{"compound": "RbAg3Se2", "space_group": "C2/m, monoclinic", "method": "r2SCAN meta-GGA", "volume of the conventional unit cell [Å³]": 603.6, "number of formula units Z": 4, "volume per atom [Å³]": 25.15}